With r2SCAN with spin–orbit coupling, we obtain for cubic Cs₂NaSbBr₆ in Fm3̄m a magnitude of the valence-band spin splitting of 0.00 meV, a VB spin-splitting coefficient α of 0.00 eV Å, an energy separation of the spin-split conduction bands of 0.00 meV and a linear spin-splitting coefficient of the conduction band of 0.00 eV Å.